Computed values

r2SCAN meta-GGA run on Sc6N5 (space group C2/m), N(i) defect finished: binding energy of a single interstitial N atom = 4.35 eV, relaxation volume Ω_rel of an interstitial nitrogen atom = -2.0 Å3, net cell magnetic moment change ΔM for one added N atom = 0.00 Bohr magnetons